{"compound": "titanium vanadium carbide Ti2V3C4", "space_group": "C2/m", "method": "HSE06", "formation energy [eV/atom]": -0.81}
{"compound": "Zr2NbC", "space_group": "P-6m2", "method": "r2SCAN+SOC", "formation energy [eV/atom]": -0.44}
{"compound": "sodium manganese sulfide Na6MnS4", "space_group": "P6_3mc", "method": "r²SCAN", "formation energy [eV/atom]": -1.27}
{"compound": "V3CrIr6", "space_group": "P21/m", "method": "r²SCAN", "formation energy [eV/atom]": -0.48}
{"compound": "intermetallic SrCa3Pt", "space_group": "Pm-3m", "method": "LDA", "formation energy [eV/atom]": -0.43}
{"compound": "Nb2RuNiSn2", "space_group": "I-42d", "method": "r2SCAN+rVV10", "formation energy [eV/atom]": -0.36}
{"compound": "intermetallic HfRu4Sn3", "space_group": "I4/mmm", "method": "r²SCAN", "formation energy [eV/atom]": -0.36}
{"compound": "silver vanadium oxide AgV2O5", "space_group": "Pnma", "method": "r2SCAN+U", "formation energy [eV/atom]": -2.00}
{"compound": "La3Al5O12 garnet", "method": "r²SCAN", "formation energy [eV/atom]": -3.47}
{"compound": "Sc5MgAl4", "space_group": "P4/mmm", "method": "r²SCAN", "formation energy [eV/atom]": -0.39}
{"compound": "potassium calcium iodide K2CaI4", "space_group": "C2/m", "method": "r²SCAN", "formation energy [eV/atom]": -1.89}
{"compound": "strontium manganese lead telluride Sr2MnPbTe4", "space_group": "P2/m", "method": "PET-OMat-S (machine-learned potential)", "formation energy [eV/atom]": -0.93}